r2SCAN+SOC predicts that n-type conduction in NdOBr (space group P4/nmm) has a Seebeck coefficient at 300 K (doping 1e+18 per cm³) of -673 μV/K, a Seebeck coefficient at 300 K (doping 1e+19 per cm³) of -475 μV/K, a Seebeck coefficient at 300 K (doping 1e+20 per cm³) of -283 μV/K and a Seebeck coefficient at 300 K (doping 1e+21 per cm³) of -110 μV/K.
r2SCAN+SOC predicts that n-type conduction in calcium zirconium tin oxide Ca2ZrSnO6 (space group R3) has a Seebeck coefficient at 300 K (doping 1e+18 per cm³) of -556 μV/K, a Seebeck coefficient at 300 K (doping 1e+19 per cm³) of -359 μV/K, a Seebeck coefficient at 300 K (doping 1e+20 per cm³) of -174 μV/K and a Seebeck coefficient at 300 K (doping 1e+21 per cm³) of -55 μV/K.
HSE06+SOC predicts that n-type conduction in InAsS (space group P2_1/m) has a Seebeck coefficient at 300 K (doping 1e+20 per cm³) of -57 μV/K and a Seebeck coefficient at 300 K (doping 1e+21 per cm³) of -46 μV/K.
HSE06+SOC gives holes in Te2O3F2 (space group P-1) a Seebeck coefficient at 300 K (doping 1e+18 per cm³) of 687 μV/K, a Seebeck coefficient at 300 K (doping 1e+19 per cm³) of 490 μV/K, a Seebeck coefficient at 300 K (doping 1e+20 per cm³) of 296 μV/K and a Seebeck coefficient at 300 K (doping 1e+21 per cm³) of 120 μV/K.
r2SCAN+SOC predicts that holes in K2TeCl6 (space group P21/c) has a Seebeck coefficient at 300 K (doping 1e+18 per cm³) of 669 μV/K, a Seebeck coefficient at 300 K (doping 1e+19 per cm³) of 472 μV/K, a Seebeck coefficient at 300 K (doping 1e+20 per cm³) of 279 μV/K and a Seebeck coefficient at 300 K (doping 1e+21 per cm³) of 114 μV/K.
r2SCAN+SOC predicts that holes in magnesium zirconium oxide MgZr4O9 (space group C2/m) (remark: The holes are so heavy that they may hop rather than move in bands, which the calculation assumes) has a Seebeck coefficient at 300 K (doping 1e+18 per cm³) of 629 μV/K, a Seebeck coefficient at 300 K (doping 1e+19 per cm³) of 430 μV/K, a Seebeck coefficient at 300 K (doping 1e+20 per cm³) of 235 μV/K and a Seebeck coefficient at 300 K (doping 1e+21 per cm³) of 61 μV/K.
r2SCAN+SOC predicts that holes in AgInTeS4 (space group Imma) (remark: The undoped crystal's own electrons and holes change the coefficient by 10 μV/K or more up to 10¹⁸ per cm³ at 600 K and up to 10¹⁹ at 900 K, and the second set's often at heavier doping and lower temperature too. Those values, of which some even have their sign reversed, hang on the gap, and on giving electrons and holes the same relaxation time. r2SCAN usually makes a gap too narrow. HSE06 gives these bands a gap of 1.16 eV) has a Seebeck coefficient at 300 K (doping 1e+18 per cm³) of 707 μV/K, a Seebeck coefficient at 300 K (doping 1e+19 per cm³) of 509 μV/K, a Seebeck coefficient at 300 K (doping 1e+20 per cm³) of 311 μV/K and a Seebeck coefficient at 300 K (doping 1e+21 per cm³) of 119 μV/K.
HSE06+SOC gives holes in ordered In0.75Al0.25P (space group P-43m) a Seebeck coefficient at 300 K (doping 1e+18 per cm³) of 552 μV/K, a Seebeck coefficient at 300 K (doping 1e+19 per cm³) of 357 μV/K, a Seebeck coefficient at 300 K (doping 1e+20 per cm³) of 179 μV/K and a Seebeck coefficient at 300 K (doping 1e+21 per cm³) of 54 μV/K.
r2SCAN+SOC predicts that n-type conduction in magnesium cadmium zinc telluride MgCdZn2Te4 (space group I-42m) has a Seebeck coefficient at 300 K (doping 1e+18 per cm³) of -242 μV/K, a Seebeck coefficient at 300 K (doping 1e+19 per cm³) of -87 μV/K and a Seebeck coefficient at 300 K (doping 1e+20 per cm³) of -47 μV/K.
r2SCAN+SOC gives holes in Ca5P3F (space group P63/mcm) a Seebeck coefficient at 300 K (doping 1e+18 per cm³) of 309 μV/K, a Seebeck coefficient at 300 K (doping 1e+19 per cm³) of 134 μV/K and a Seebeck coefficient at 300 K (doping 1e+20 per cm³) of 38 μV/K.
r2SCAN+SOC gives holes in YRhTeO6 (space group P-31c) (remark: The holes are so heavy that they may hop rather than move in bands, which the calculation assumes) a Seebeck coefficient at 300 K (doping 1e+18 per cm³) of 836 μV/K, a Seebeck coefficient at 300 K (doping 1e+19 per cm³) of 638 μV/K, a Seebeck coefficient at 300 K (doping 1e+20 per cm³) of 439 μV/K and a Seebeck coefficient at 300 K (doping 1e+21 per cm³) of 238 μV/K.
HSE06+SOC predicts that holes in C10H12O14Y2 (space group P-1) (remark: The holes are so heavy that they may hop rather than move in bands, which the calculation assumes) has a Seebeck coefficient at 300 K (doping 1e+18 per cm³) of 678 μV/K, a Seebeck coefficient at 300 K (doping 1e+19 per cm³) of 479 μV/K, a Seebeck coefficient at 300 K (doping 1e+20 per cm³) of 282 μV/K and a Seebeck coefficient at 300 K (doping 1e+21 per cm³) of 88 μV/K.
r2SCAN+SOC gives holes in InSb3S6 (space group P2_1/m) (remark: The undoped crystal's own electrons and holes change the coefficient by 10 μV/K or more up to 10¹⁸ per cm³ at 900 K, and the second set's often at heavier doping and lower temperature too. Those values hang on the gap, and on giving electrons and holes the same relaxation time. r2SCAN usually makes a gap too narrow. HSE06 gives these bands a gap of 1.73 eV) a Seebeck coefficient at 300 K (doping 1e+18 per cm³) of 613 μV/K, a Seebeck coefficient at 300 K (doping 1e+19 per cm³) of 415 μV/K, a Seebeck coefficient at 300 K (doping 1e+20 per cm³) of 222 μV/K and a Seebeck coefficient at 300 K (doping 1e+21 per cm³) of 61 μV/K.
r2SCAN+SOC gives n-type conduction in rhodium arsenide RhAs2 (space group P2_1/c) (remark: The undoped crystal's own electrons and holes change the coefficient by 10 μV/K or more up to 10¹⁹ per cm³ at 600 K and up to 10²⁰ at 900 K, and the second set's often at heavier doping and lower temperature too. Those values, of which some even have their sign reversed, hang on the gap, and on giving electrons and holes the same relaxation time. r2SCAN usually makes a gap too narrow. HSE06 gives these bands a gap of 0.68 eV) a Seebeck coefficient at 300 K (doping 1e+18 per cm³) of -486 μV/K, a Seebeck coefficient at 300 K (doping 1e+19 per cm³) of -303 μV/K, a Seebeck coefficient at 300 K (doping 1e+20 per cm³) of -186 μV/K and a Seebeck coefficient at 300 K (doping 1e+21 per cm³) of -107 μV/K.
HSE06+SOC predicts that electrons in RbCu2TaTe4 (space group Ama2) has a Seebeck coefficient at 300 K (doping 1e+18 per cm³) of -612 μV/K, a Seebeck coefficient at 300 K (doping 1e+19 per cm³) of -415 μV/K, a Seebeck coefficient at 300 K (doping 1e+20 per cm³) of -234 μV/K and a Seebeck coefficient at 300 K (doping 1e+21 per cm³) of -97 μV/K.
r2SCAN+SOC predicts that holes in strontium gallium oxide SrGa2O4 (space group P2_1/c) (remark: The holes are so heavy that they may hop rather than move in bands, which the calculation assumes) has a Seebeck coefficient at 300 K (doping 1e+18 per cm³) of 751 μV/K, a Seebeck coefficient at 300 K (doping 1e+19 per cm³) of 553 μV/K, a Seebeck coefficient at 300 K (doping 1e+20 per cm³) of 356 μV/K and a Seebeck coefficient at 300 K (doping 1e+21 per cm³) of 171 μV/K.